Calculated properties

formula & space group & theory & result \\
\hline
In4Se3S & R3m & PBE+D3(BJ) & unit-cell volume (hexagonal axes) 684.9 Å³; number of formula units Z 3 \\
Na$_{4}$H$_{3}$F & #139 & DFT-PBEsol & unit cell volume 213.5 Å³; number of formula units Z 2; volume per atom 13.34 Å³ \\